With r²SCAN+rVV10, we obtain for lithium magnesium nitride (R-3m) a unit cell volume (hexagonal axes, Z = 6) of 185.2 Å³.

With r²SCAN, we obtain for Cr$_3$Co$_3$B$_4$ (Amm2) a unit cell volume of 174.2 Å³, a number of atoms in the cell of 20 and a volume per atom of 8.710 Å³.

With r²SCAN, we obtain for AgCdInS$_3$ (I-42d) a unit cell volume of 1192 Å³, a number of formula units Z of 8 and a volume per atom of 24.83 Å³.

With optPBE-vdW, we obtain for Ta$_2$W$_3$N$_5$ (P-6m2) a unit cell volume (Z = 1) of 107.0 Å³.

Calculations on K$_2$BF$_6$ (Cm) with GGA-PBEsol yield a unit cell volume of 270.2 Å³ and a number of atoms in the cell of 18.

Calculations on Ca6SSe3Te2 (C2/m) with r²SCAN yield a unit cell volume (24 atoms) of 668.4 Å³ and a volume per atom of 27.85 Å³.

With DFT-LDA, we obtain for PtAgMg (Imma) a unit cell volume (Z = 4) of 207.6 Å³.

Calculations on γ-copper monobromide with r²SCAN yield a unit cell volume (Z = 4) of 180.3 Å³ and a volume per atom of 22.54 Å³.

With r²SCAN, we obtain for CaScO(BO$_3$) (Pnma) a unit cell volume (Z = 4) of 322.8 Å³ and a volume per atom of 11.53 Å³.

With r²SCAN+SOC, we obtain for Zr$_4$CN$_3$ (P-3m1) a unit cell volume (8 atoms) of 98.55 Å³.

With r²SCAN, we obtain for Mg2MnSc2S6 (C2/m) a unit cell volume of 427.0 Å³, a number of formula units Z of 2 and a volume per atom of 19.41 Å³.

With GGA-PBEsol, we obtain for BaAu$_2$ (P6/mmm) a unit cell volume of 82.16 Å³, a number of atoms in the cell of 3 and a volume per atom of 27.39 Å³.

With r²SCAN, we obtain for TaPt$_3$ (P2$_1$/m) a unit cell volume (16 atoms) of 249.4 Å³.

Calculations on Na5AuAs2 (R-3m) with r²SCAN yield a unit cell volume (hexagonal axes, 24 atoms) of 560.3 Å³.

Calculations on Sr$_2$MgB$_2$O$_6$ (C2/m) with r²SCAN+D3(BJ)-ATM yield a unit cell volume of 246.5 Å³ and a number of atoms in the cell of 22.

Calculations on Ca$_3$AsP (R-3) with r²SCAN+rVV10 yield a unit cell volume (hexagonal axes, Z = 6) of 891.3 Å³.